Computed values

r2SCAN+rVV10 predicts that CuO [P4$_{2}$/mmc, No. 131] has a density of states within about 0.4 eV of the Fermi energy of 0.561 states/eV per atom.